In₄PAs₂Sb (space group No. 115) | DFT-PBEsol | unit cell volume (8 atoms) 231.8 Å³
Li₂YSbTe₂Se₂ (space group No. 10) | DFT-PBEsol | unit cell volume 201.5 Å³ | number of formula units Z 1
PdAg2Hg (space group P4/mmm) | DFT-PBEsol | unit cell volume (4 atoms) 67.12 Å³
rock salt hafnium monocarbide | DFT-PBE | unit cell volume 101.1 Å³ | number of formula units Z 4 | volume per atom 12.63 Å³
Pd4Co5 (space group I4/mmm) | SOGGA | unit cell volume 221.2 Å³ | number of atoms in the cell 18
CrB-type NdPt | DFT-PBEsol | unit cell volume 183.0 Å³ | number of atoms in the cell 8 | volume per atom 22.88 Å³
β-tin(II) telluride | DFT-PBEsol | unit cell volume 247.2 Å³ | number of formula units Z 4
TaCoCu₄ (space group No. 216) | DFT-r2SCAN | unit cell volume 293.0 Å³ | number of atoms in the cell 24
GdCuGe (space group No. 194) | DFT-r2SCAN | unit cell volume 117.3 Å³ | number of formula units Z 2 | volume per atom 19.55 Å³
copper aluminate (CuAl₂O₄) (space group No. 227) | DFT-PBE | unit cell volume (Z = 8) 544.3 Å³ | volume per atom 9.720 Å³
C (space group Fd-3m) | DFT (LDA) | unit cell volume (8 atoms) 43.92 Å³
K₂Sb₄O₁₁ (space group No. 167) | DFT-r2SCAN | unit cell volume (hexagonal axes) 1253 Å³ | number of formula units Z 6
Cd₄Zn₂S₃Te₃ (space group No. 156) | Stillinger-Weber (force field) | unit cell volume 328.5 Å³ | number of atoms in the cell 12
CsTa7Mo6N18 (space group P-62m) | r²SCAN+rVV10 | unit cell volume (Z = 1) 401.3 Å³
ZrCoCu₄ (space group No. 216) | DFT-r2SCAN (remark: doubtful) | unit cell volume (24 atoms) 318.5 Å³ | volume per atom 13.27 Å³
Cs₂HgPdCl₆ (space group No. 139) | r²SCAN+rVV10 | unit cell volume (Z = 2) 577.8 Å³ | volume per atom 28.89 Å³
KTaS₅ (space group No. 4) | r²SCAN+rVV10 | unit cell volume 324.8 Å³ | number of atoms in the cell 14
V4InC2As (space group P-6m2) | DFT-HSE06 | unit cell volume 97.89 Å³ | number of formula units Z 1
In₅PSb₄ (space group No. 82) | AM05 | unit cell volume (20 atoms) 656.2 Å³
Ga₂BAlN₃As (space group No. 6) | r²SCAN-L | unit cell volume (Z = 1) 95.59 Å³ | volume per atom 11.95 Å³
Zr₂PdNiSi₄ (space group No. 6) | DFT-PBEsol | unit cell volume (Z = 1) 123.3 Å³
Zr₂Co₂Pb (space group No. 65) | DFT-r2SCAN | unit cell volume (10 atoms) 182.9 Å³
germanium antimonide (GeSb) (space group No. 225) | DFT (LDA) | unit cell volume (Z = 4) 186.0 Å³ | volume per atom 23.25 Å³
ZrTi₅Ge₃ (space group No. 38) | SevenNet-l3i5 (machine-learned potential) | unit cell volume (18 atoms) 310.0 Å³
BaAuIn2Si (space group I4mm) | DFT-HSE06 | unit cell volume (Z = 2) 252.0 Å³
Ba₅Te₃SSe (space group No. 8) | PET-OMAD-S (machine-learned potential) | unit cell volume 767.3 Å³ | number of formula units Z 2
PbCaZrHfO₆ (space group No. 216) | DFT-PBEsol | unit cell volume (Z = 4) 553.0 Å³
TiIrCu₂ (space group No. 129) | DFT-r2SCAN | unit cell volume 213.4 Å³ | number of atoms in the cell 16 | volume per atom 13.34 Å³
Ga₂ScAlO₆ (space group No. 146) | DFT-PBE | unit cell volume (hexagonal axes, 30 atoms) 305.2 Å³
SiGe (space group P63/mmc) | PET-MAD-S 1.6 (machine-learned potential) | unit cell volume (4 atoms) 70.96 Å³ | volume per atom 17.74 Å³
CaHfBr₆ (space group No. 162) | r²SCAN+rVV10 | unit cell volume 271.7 Å³ | number of atoms in the cell 8 | volume per atom 33.96 Å³
Hf₂CoAs (space group No. 11) | DFT-r2SCAN | unit cell volume (8 atoms) 136.3 Å³